Crystal, Symmetry, Theory, Result
Bi2I5Cl, P1, r²SCAN+rVV10, conventional cell volume (8 atoms) 331.7 Å³
CdMgK2As2, P-4m2, r2SCAN, volume of the unit cell 162.5 Å³; number of formula units Z 1
Ir5Mo4Ge, P21/m, r2SCAN, unit cell volume 294.0 Å³; number of atoms in the cell 20
chalcopyrite copper gallium sulfide, -, PBE, unit cell volume (16 atoms) 307.0 Å³
UBC (uranium borocarbide), Pnma, r2SCAN, conventional cell volume (Z = 4) 146.8 Å³; volume per atom 12.23 Å³
ZrHf3N4, P-6m2, PBE, volume of the unit cell 95.04 Å³; number of formula units Z 1
Cd4SSe2Te, P4/mmm, r2SCAN, conventional cell volume 190.3 Å³; number of formula units Z 1
CoMn3Mo2, R-3m, HSE06, "volume of the unit cell (hexagonal axes, Z = 3) 212.2 Å³"
W6C5, C2/m, PBE, cell volume V 241.1 Å³; number of formula units Z 2
Be3HgS3Te, R3m, SOGGA, volume of the conventional unit cell (hexagonal axes) 434.4 Å³; number of formula units Z 3; volume per atom 18.10 Å³
SnNa2As2, Cmc21, r²SCAN+rVV10, unit cell volume 496.4 Å³; number of atoms in the cell 20
B2 ZnY, Pm-3m, MS2, volume of the unit cell (2 atoms) 44.62 Å³
ZnPb2O2BrCl, Cm, rVV10, unit cell volume (14 atoms) 301.9 Å³
Be3Fe, Pmmn, r2SCAN, unit-cell volume 66.08 Å³; number of atoms in the cell 8
ordered PbTe0.5S0.5, Pmmm, HISS, unit cell volume 363.8 Å³; number of atoms in the cell 12
HfMoTiN3, P3m1, PBEsol, unit cell volume (6 atoms) 61.05 Å³